Calculated properties

pyrite-type GeN₂; r2SCAN shifted to the HSE06 gap; optical absorption edge at 10 μm⁻¹ (direct transitions only): 4.89 eV; α_dir(589 nm): 0.00 per μm; limiting efficiency of a 0.5-micrometre-thick solar cell based on the direct absorption spectrum: 0.0 %